With r2SCAN, we obtain for InMoO4 (space group P-3m1) a magnetic moment per formula unit of 0.00 μB.
Calculations on cubic calcium hafnium oxide Ca6HfO8 (space group Fm-3m, cubic) with HSE06 yield a magnetic moment of 0.00 μB/formula unit.
With r2SCAN, we obtain for Na3CrO4 (space group I-42m) a total magnetic moment of 1.00 μB/formula unit.
Calculations on ThScAu2InSn (space group I-4) with r2SCAN yield a magnetic moment per formula unit of 0.00 μB.
With r2SCAN, we obtain for tetragonal barium iron hafnium oxide BaFe2HfO6 (space group P4/mmm, tetragonal) (remark: another spin order may be lower) a total magnetic moment of 5.77 μB per formula unit.
Calculations on tetragonal MgRb2SbI (space group P4/nmm, tetragonal) with optB86b-vdW yield a total spin moment of 0.00 μB per formula unit.
With r2SCAN, we obtain for tetragonal rubidium plutonium oxide RbPuO3 (space group I4/mcm, tetragonal) a total magnetic moment of 0.00 μB/formula unit.
With PBEsol, we obtain for cubic scandium zirconium nitride ScZr3N (space group Pm-3m, cubic) a net moment of 0.00 μB per formula unit.